DFT results

hybrid DFT (HSE06) run on actinium sulfide (Ac2S3) (R-3c, rhombohedral) finished: calculated bandgap = 4.0 eV